First-principles data

r²SCAN gives SrTe (F-43m) a conventional cell volume (Z = 4) of 414.0 Å³.
PET-OMat-S (machine-learned potential) gives Y3SiC (Pm-3m) a conventional cell volume of 110.2 Å³ and a number of formula units Z of 1.
PET-OMat-S (machine-learned potential) gives GaW3N (Pm-3m) a conventional cell volume (5 atoms) of 70.05 Å³ and a volume per atom of 14.01 Å³.
r2SCAN+rVV10 gives YNi2Br6 (P-31m) a conventional cell volume (Z = 1) of 236.0 Å³ and a volume per atom of 26.22 Å³.
TM predicts that zinc-blende BP (F-43m) has a conventional cell volume (8 atoms) of 91.74 Å³.
r2SCAN+rVV10 predicts that ScCs3Br6 (Fm-3m) has a conventional cell volume (Z = 4) of 1679 Å³ and a volume per atom of 41.98 Å³.
MACE-MPA-0 (machine-learned potential) predicts that PbSi3C2Ge2 (Cm) has a conventional cell volume (16 atoms) of 288.8 Å³.
PET-OMat-S (machine-learned potential) predicts that zinc-blende gallium antimonide has a conventional cell volume of 240.1 Å³, a number of atoms in the cell of 8 and a volume per atom of 30.02 Å³.
PBEsol gives Ca4Ir2Rh2AlGa (C2) a conventional cell volume of 399.0 Å³ and a number of formula units Z of 2.
r2SCAN+rVV10 gives HfSe2 (R-3m) a conventional cell volume (hexagonal axes, Z = 3) of 232.7 Å³.
r²SCAN gives NiCo2Fe8 (C2/m) a conventional cell volume (22 atoms) of 253.9 Å³.
PBEsol predicts that ZrGeO4 (zirconium germanate) (C222_1) has a conventional cell volume (Z = 4) of 614.6 Å³.
r²SCAN gives Pt2Ba (P6/mmm) a conventional cell volume (3 atoms) of 77.64 Å³.
MACE-MPA-0 (machine-learned potential) predicts that Hf2TiPt9 (P-3m1) has a conventional cell volume (Z = 1) of 192.0 Å³.
PET-MAD-S 1.6 (machine-learned potential) gives KBrF6 (potassium hexafluorobromate) (R-3m) a conventional cell volume (hexagonal axes) of 358.1 Å³, a number of atoms in the cell of 24 and a volume per atom of 14.92 Å³.
optB86b-vdW gives In3Te2Se2 (P-3m1) a conventional cell volume (7 atoms) of 225.7 Å³.